First-principles data

With r2SCAN, we obtain for Ti₄Cu₈Zn₃Al (Pm-3m, No. 221) a unit-cell volume (Z = 1) of 210.1 Å³.